Simulation summary

- CaGeO₃ (space group No. 15), at T = 600 K: r²SCAN third- to second-order force ratio F3/F2 in percent at classical thermal displacements 23, percentage contribution of four-phonon processes to the scattering of heat-carrying phonons 17, Wigner coherence term as a percentage of total κL 26
- Sm(SeO₃)Cl (space group No. 62), at T = 300 K: r²SCAN third- to second-order force ratio F3/F2 in percent at classical thermal displacements 16, percentage contribution of four-phonon processes to the scattering of heat-carrying phonons 26, Wigner coherence term as a percentage of total κL 16
- Al₂WO₆ (space group No. 136), at T = 600 K: r²SCAN third- to second-order force ratio F3/F2 in percent at classical thermal displacements 18, percentage contribution of four-phonon processes to the scattering of heat-carrying phonons 7, Wigner coherence term as a percentage of total κL 14
- layered double perovskite La₂CuSnO₆, at T = 600 K: r²SCAN third- to second-order force ratio F3/F2 in percent at classical thermal displacements 23, percentage contribution of four-phonon processes to the scattering of heat-carrying phonons 11, Wigner coherence term as a percentage of total κL 43
- MgZn₂O₃ (space group No. 9), at T = 300 K: r²SCAN third- to second-order force ratio F3/F2 in percent at classical thermal displacements 21, percentage contribution of four-phonon processes to the scattering of heat-carrying phonons 7
- MgTeO4 (space group P21/c), at 300 K: r²SCAN third- to second-order force ratio F3/F2 in percent at classical thermal displacements 13, percentage contribution of four-phonon processes to the scattering of heat-carrying phonons 3, Wigner coherence term as a percentage of total κL 1
- Ni2GaSe2S (space group Cc), at 300 K: r²SCAN third- to second-order force ratio F3/F2 in percent at classical thermal displacements 21, percentage contribution of four-phonon processes to the scattering of heat-carrying phonons 8, Wigner coherence term as a percentage of total κL 3
- Mg₂GaSbO₆ (space group No. 146), at T = 300 K: r²SCAN third- to second-order force ratio F3/F2 in percent at classical thermal displacements 14, percentage contribution of four-phonon processes to the scattering of heat-carrying phonons 4, Wigner coherence term as a percentage of total κL 2